Simulation summary

We ran HSE06 + spin-orbit coupling on Ag2BeSnSe4 (I-4) and found that its intrinsic Seebeck coefficient along the a axis at 900 K is -537 μV/K and its S_c (undoped, 900 K) is -544 μV/K. When Fe5Al3 (P4/mbm) is calculated with r2SCAN+DMFT at 600 K with a fixed double counting, the relative DMFT spectral weight of the magnetic ions at the poorer gap edge (taken as 0 for no gap or a gap set by a wide band) is 0.00 %. We ran r2SCAN on Li4CrNbTe2O12 (P1) and found that its valence-band effective DOS at 300 K is 1.2e+20 per cm³, its E(VB) − E(VB−1) in the spin channel of the valence-band maximum is 0.23 eV and its separation of the valence-band edges of the two spin channels is 1.48 eV. When ordered Ba0.5Sr1.5Sn (Pmc21) is calculated with r2SCAN, the Sn rms displacement from equilibrium along a, ⟨u_a²⟩^(1/2), at 298 K is 0.118 Å, the root mean square displacement (RMSD) of Sn along the crystallographic b axis at 298 K is 0.118 Å and the u_rms of Sn along c at 298 K is 0.128 Å.